## Ge6SSe4Te [Cm, #8]
r2SCAN results
formation energy per atom: -0.1 eV per atom

## CsCl-type CsAu [Pm-3m, #221], hole-type charge carriers
HSE06+SOC results
Seebeck coefficient α for a doping density of 1e+18/cm³ at 300 K: 270 uV/K
Seebeck coefficient α for a doping density of 1e+19/cm³ at 300 K: 106 uV/K
Seebeck coefficient α for a doping density of 1e+20/cm³ at 300 K: 30 uV/K

## Zn2SnTe4 [P-42m, #111], at a temperature of 300 K
r2SCAN+rVV10 results
a-axis lattice thermal conductivity of a single 100 nm grain: 2.7 W/m-K
κ_L ∥ b (within one 100 nm grain): 2.7 W/m-K
intragranular κ_lat along the c axis (grain size 100 nm): 3.1 W/m-K

## ZrBeSi [P6_3/mmc, #194]
r2SCAN+SOC results
remark: The undoped crystal's own electrons and holes change the coefficient by 10 μV/K or more up to 10²¹ per cm³ at 300 K, up to 10²¹ at 600 K and up to 10²¹ at 900 K, and the second set's often at heavier doping and lower temperature too. Those values, of which some even have their sign reversed, hang on the overlap, and on giving electrons and holes the same relaxation time. HSE06 gives these bands no gap
Seebeck coefficient along a at zero doping and T = 300 K: -19 uV/K
Seebeck coefficient along a at zero doping and T = 600 K: -14 uV/K
Seebeck coefficient along a at zero doping and T = 900 K: -10 uV/K
intrinsic S_cc(300 K): -9 uV/K
intrinsic S_cc(600 K): -17 uV/K
intrinsic S_cc(900 K): -24 uV/K